Computed values

Crystal; Space group; Functional; Cell volume (6 atoms) [Å³]
strontium peroxide; Immm; MACE-MPA-0+D3(BJ) (machine-learned potential); 92.22